Calculated properties

Q: What does r2SCAN meta-GGA give for RaSrGa4O8 (space group Imm2)?
A: The distance to the next valence band is 0.00 eV.

Q: What does r2SCAN meta-GGA give for Y8InAl2 (space group Immm)?
A: The largest spin moment within a sphere is 0.40 μB.